Simulation summary

We ran PBE0 on sodium erbium fluoride (NaErF4) (I4_1/amd, tetragonal) and found that its conventional cell volume (Z = 4) is 309.1 Å³ and its volume per atom is 12.88 Å³.
When AgRuScY (P4mm, tetragonal) is calculated with DFT (LDA), the conventional cell volume is 74.32 Å³ and the number of formula units Z is 1.
We ran DFT-r2SCAN on Hg3Mg2PbSe3Te3 (Cm, monoclinic) and found that its conventional cell volume is 778.3 Å³ and its number of atoms in the cell is 24.
When MgCdO2 (R-3m) is calculated with DFT-r2SCAN, the conventional cell volume (hexagonal axes) is 134.1 Å³ and the number of formula units Z is 3.
We ran HISS on Ag3Ti2 (I4/mmm, tetragonal) and found that its conventional cell volume is 178.8 Å³, its number of atoms in the cell is 10 and its volume per atom is 17.88 Å³.
When Ba2Nb3O9Sr (P-3m1, trigonal) is calculated with DFT-PBE, the conventional cell volume (Z = 1) is 207.8 Å³.
When MnNb2Ru (P4/mmm, tetragonal) is calculated with DFT-r2SCAN, the conventional cell volume is 59.88 Å³, the number of formula units Z is 1 and the volume per atom is 14.97 Å³.
We ran revTPSS on B4CrY (Pbam, orthorhombic) and found that its conventional cell volume is 230.9 Å³ and its number of formula units Z is 4.
When Hf2N3V (I4/mmm, tetragonal) is calculated with DFT-PBE (remark: doubtful), the conventional cell volume (Z = 2) is 132.5 Å³ and the volume per atom is 11.05 Å³.
When GeNi3Ru3Si5 (P4mm, tetragonal) is calculated with PET-OMat-S (machine-learned potential), the conventional cell volume is 153.0 Å³ and the number of formula units Z is 1.
We ran r2SCAN+rVV10 on Hg3S2Te (C2, monoclinic) and found that its conventional cell volume (12 atoms) is 317.3 Å³.
We ran DFT-r2SCAN on MgMn4Zr (F-43m, cubic) and found that its conventional cell volume is 321.6 Å³ and its number of formula units Z is 4.
We ran DFT-PBE on Al3Ir (P-6m2, hexagonal) and found that its conventional cell volume is 61.84 Å³, its number of formula units Z is 1 and its volume per atom is 15.46 Å³.
We ran DFT-r2SCAN on Ba3Ga2O8Y (C2/m, monoclinic) and found that its conventional cell volume is 457.8 Å³ and its number of atoms in the cell is 28.
We ran DFT-PBEsol on C3Nb4TaTi (Cm, monoclinic) and found that its conventional cell volume is 243.9 Å³ and its number of atoms in the cell is 18.
We ran r2SCAN+U on Ac2CrO6Zn (P4/mmm, tetragonal) and found that its conventional cell volume (10 atoms) is 124.0 Å³.